Computed values

PET-OMat-S+D3(BJ) (machine-learned potential) run on Cl8HfZr3 (R3m) finished: cell volume (hexagonal axes) = 752.4 Å³, number of atoms in the cell = 36, volume per atom = 20.90 Å³
rVV10 run on SiSe2 (silicon diselenide) (C2/c) (remark: doubtful: it relaxed to a cell whose proportions differ from the given one's by over 8%) finished: cell volume = 337.9 Å³, number of formula units Z = 4
PBE+U run on BaCrF5 (P212121) finished: cell volume = 424.8 Å³, number of atoms in the cell = 28, volume per atom = 15.17 Å³
HSE12s run on CoFe2Ge (C2/m) finished: cell volume = 108.6 Å³, number of formula units Z = 2, volume per atom = 13.58 Å³
SevenNet-0 (machine-learned potential) run on F3O4PPb3 (P1) finished: cell volume = 219.4 Å³, number of formula units Z = 1
rev-vdW-DF2 run on SO2Cl2 (sulfuryl chloride) (Fdd2) finished: cell volume (40 atoms) = 841.5 Å³
r2SCAN run on O6SbSr2Ta (R-3) finished: cell volume (hexagonal axes, 30 atoms) = 430.8 Å³
LDA run on MoNbS3Se (P3m1) finished: cell volume = 109.4 Å³, number of formula units Z = 1
PET-MAD-S 1.6 (machine-learned potential) run on HgCd3S3Te (R3m) finished: cell volume (hexagonal axes) = 664.5 Å³, number of formula units Z = 3
r2SCAN run on AgAsCsK (Ama2) finished: cell volume (Z = 4) = 541.6 Å³, volume per atom = 33.85 Å³
SevenNet-l3i5 (machine-learned potential) run on Mg2N4SiTi (Pmc21) finished: cell volume = 186.8 Å³, number of atoms in the cell = 16
PBE run on BrClNa6O2 (P4/mmm) finished: cell volume (10 atoms) = 191.5 Å³, volume per atom = 19.15 Å³